DFT results

Within r²SCAN, the zirconium tantalum carbide ZrTaC (Pmmn) is found to have a R(450 nm) of 47 %, a R(550 nm) of 52 %, a R(633 nm) of 54 % and a R(650 nm) of 53 %.
Ca3Ga4Ge2 (C2/m) was studied in r²SCAN, where its R(450 nm) equals 47 %, its R(550 nm) equals 47 %, its R(633 nm) equals 44 % and its R(650 nm) equals 43 %.
Within r²SCAN, LaNbIr2Al (I-4m2) is found to have a R(450 nm) of 46 %, a R(550 nm) of 46 %, a R(633 nm) of 49 % and a R(650 nm) of 50 %.
Within r²SCAN, Hf3Ir5 intermetallic (Cmmm) is found to have a R(450 nm) of 49 %, a R(550 nm) of 54 %, a R(633 nm) of 54 % and a R(650 nm) of 54 %.
TiPtZnAl (F-43m) was studied in r²SCAN, where its R(450 nm) equals 38 %, its R(550 nm) equals 47 %, its R(633 nm) equals 52 % and its R(650 nm) equals 53 %.
Ni5GeP2 (Immm) was studied in r²SCAN, where its R(450 nm) equals 47 %, its R(550 nm) equals 53 %, its R(633 nm) equals 55 % and its R(650 nm) equals 56 %.
NbFe4Al (F-43m) was studied in r²SCAN, where its R(450 nm) equals 55 %, its R(550 nm) equals 58 %, its R(633 nm) equals 54 % and its R(650 nm) equals 56 %.
LaPd2 intermetallic (P6/mmm) was studied in r²SCAN, where its R(450 nm) equals 51 %, its R(550 nm) equals 54 %, its R(633 nm) equals 48 % and its R(650 nm) equals 48 %.
Within r²SCAN, Y2Pt5Ga intermetallic (I4mm) is found to have a R(450 nm) of 57 %, a R(550 nm) of 60 %, a R(633 nm) of 60 % and a R(650 nm) of 60 %.
Within r²SCAN, Y3Ru3Ga intermetallic (Cmcm) is found to have a R(450 nm) of 54 %, a R(550 nm) of 54 %, a R(633 nm) of 58 % and a R(650 nm) of 58 %.
the calcium iridium gallium silicide CaIr2GaSi (P4/nmm) was studied in r²SCAN, where its R(450 nm) equals 51 %, its R(550 nm) equals 56 %, its R(633 nm) equals 56 % and its R(650 nm) equals 56 %.
Within r²SCAN, LaNi4Ga intermetallic (Cmmm) is found to have a R(450 nm) of 53 %, a R(550 nm) of 61 %, a R(633 nm) of 62 % and a R(650 nm) of 63 %.
YPd9Bi2 intermetallic (P4/mmm) was studied in r²SCAN, where its R(450 nm) equals 57 %, its R(550 nm) equals 61 %, its R(633 nm) equals 61 % and its R(650 nm) equals 61 %.
HfRh3Ga2 intermetallic (P-3m1) was studied in r²SCAN, where its R(450 nm) equals 40 %, its R(550 nm) equals 43 %, its R(633 nm) equals 45 % and its R(650 nm) equals 45 %.
Within r²SCAN, PdPt12Zn3 intermetallic (P4/mmm) is found to have a R(450 nm) of 61 %, a R(550 nm) of 69 %, a R(633 nm) of 71 % and a R(650 nm) of 72 %.
Within r²SCAN, YMgRh4In2 intermetallic (P4/mmm) is found to have a R(450 nm) of 51 %, a R(550 nm) of 48 %, a R(633 nm) of 56 % and a R(650 nm) of 58 %.
the zirconium hydride Zr5H8 (I4/m) was studied in r²SCAN, where its R(450 nm) equals 45 %, its R(550 nm) equals 49 %, its R(633 nm) equals 51 % and its R(650 nm) equals 51 %.
Within r²SCAN, Pt2RhGa intermetallic (Fmmm) is found to have a R(450 nm) of 64 %, a R(550 nm) of 62 %, a R(633 nm) of 61 % and a R(650 nm) of 60 %.
LaMg4Pd2 intermetallic (P42/mnm) was studied in r²SCAN, where its R(450 nm) equals 57 %, its R(550 nm) equals 64 %, its R(633 nm) equals 64 % and its R(650 nm) equals 65 %.
CaNi intermetallic (Cmcm) was studied in r²SCAN, where its R(450 nm) equals 51 %, its R(550 nm) equals 47 %, its R(633 nm) equals 52 % and its R(650 nm) equals 52 %.
Within r²SCAN, Y3Ir3In2Sn intermetallic (Amm2) is found to have a R(450 nm) of 51 %, a R(550 nm) of 43 %, a R(633 nm) of 44 % and a R(650 nm) of 47 %.
Within r²SCAN, LaMg3Pt intermetallic (P21/m) is found to have a R(450 nm) of 60 %, a R(550 nm) of 63 %, a R(633 nm) of 66 % and a R(650 nm) of 67 %.
Hf2RuIr (P4/mmm) was studied in r²SCAN, where its R(450 nm) equals 42 %, its R(550 nm) equals 42 %, its R(633 nm) equals 51 % and its R(650 nm) equals 51 %.
Au2InAl (R-3m) was studied in r²SCAN, where its R(450 nm) equals 77 %, its R(550 nm) equals 81 %, its R(633 nm) equals 80 % and its R(650 nm) equals 80 %.
the praseodymium rhodium germanide PrRh2Ge2 (I4/mmm) was studied in r²SCAN, where its R(450 nm) equals 42 %, its R(550 nm) equals 44 %, its R(633 nm) equals 50 % and its R(650 nm) equals 51 %.
Au6ZnAl intermetallic (P-6m2) was studied in r²SCAN, where its R(450 nm) equals 42 %, its R(550 nm) equals 74 %, its R(633 nm) equals 83 % and its R(650 nm) equals 84 %.
Within r²SCAN, AgZn5Ga2 intermetallic (I4/mmm) is found to have a R(450 nm) of 84 %, a R(550 nm) of 84 %, a R(633 nm) of 86 % and a R(650 nm) of 87 %.
Within r²SCAN, HfNiPtCu intermetallic (I-4m2) is found to have a R(450 nm) of 53 %, a R(550 nm) of 53 %, a R(633 nm) of 53 % and a R(650 nm) of 54 %.
Mn3Co4Al intermetallic (I4/mmm) was studied in r²SCAN, where its R(450 nm) equals 54 %, its R(550 nm) equals 52 %, its R(633 nm) equals 43 % and its R(650 nm) equals 41 %.
Within r²SCAN, Tm5Si3C (P63/mcm) is found to have a R(450 nm) of 45 %, a R(550 nm) of 44 %, a R(633 nm) of 42 % and a R(650 nm) of 41 %.
Ag3Al4 intermetallic (R3m) was studied in r²SCAN, where its R(450 nm) equals 83 %, its R(550 nm) equals 82 %, its R(633 nm) equals 80 % and its R(650 nm) equals 81 %.
L10 TiGa was studied in r²SCAN, where its R(450 nm) equals 46 %, its R(550 nm) equals 47 %, its R(633 nm) equals 49 % and its R(650 nm) equals 49 %.